Computed values

[PBEsol+DMFT] tetragonal Ba2CuCl6 [I4/mmm]: Sommerfeld coefficient = 5.895 mJ/(mol K²)
[PBEsol+DMFT] V3In [Pm-3n]: Sommerfeld coefficient = 33.332 mJ/(mol K²)